r²SCAN gives LaCe<sub>3</sub>B<sub>24</sub> [P4/mmm] a cohesive energy of 6.47 eV/atom and a density of 4.80 g/cm³. r2SCAN+rVV10 gives the Pt<sub>5</sub>Se<sub>4</sub>(001)/CuAu<sub>3</sub>(110) interface a work of separation of 1.55 J/m², a shortest distance across of 2.41 Å and a contact potential of 0.615 eV. r²SCAN predicts that MgThUO<sub>6</sub> [P-31c] has a hole mass (in the ab plane) of 2.5 m_e and a hole mass (along c) of 0.99 m_e. r²SCAN gives the (100) surface of CuAl5S8 [F-43m] (ending in half a plane of Cu over 2 S, from the bulk band edges) a surface electron affinity of 3.7 eV. r2SCAN+U predicts that Ag<sub>2</sub>FeAlO<sub>4</sub> [P-3m1] has a bulk over shear modulus of 3.22, a longitudinal sound speed of 5.94 km/s, a transverse sound speed of 2.78 km/s, a mean sound speed of 3.13 km/s, a Debye temperature of 411 K and a minimum lattice thermal conductivity of 1.2 W/(m K). r²SCAN gives LiLuOS [P4/nmm] a mean lattice thermal conductivity at 300 K of 8.559 W/(m K), a lattice thermal conductivity across the c axis at 300 K of 11.07 W/(m K), a lattice thermal conductivity along the c axis at 300 K of 3.537 W/(m K) and a mean lattice thermal conductivity at 300 K with a single isotope of each element of 8.714 W/(m K). r²SCAN gives Ba<sub>4</sub>MgSbO<sub>8</sub> [Cmmm] a magnetisation of 0.052 T and a spin polarisation at Fermi level of -100 %. r²SCAN gives Sc<sub>2</sub>Pd<sub>2</sub>Ga [C2/c] an elastic constant (C46) of 6.8 GPa. r2SCAN+rVV10 predicts that Cs3Hf2P5S18 [Cc] has a formation energy of -0.9 eV/atom. r²SCAN gives the carbon interstitial (C<sub>i</sub>) in hafnium diarsenide [Pnma] a binding energy of one added C atom of -3.57 eV, a volume that one added C atom takes up of 12.5 Å³ and a change of the cell's net moment with one C atom added of 0.00 μB. r²SCAN predicts that AgRh<sub>5</sub>Se<sub>8</sub> [F-43m] has a volume of 20 Å³/atom. HSE06 gives Al<sub>2</sub>Te<sub>4</sub>O<sub>11</sub> [P2<sub>1</sub>/c] a volume of 14 Å³/atom.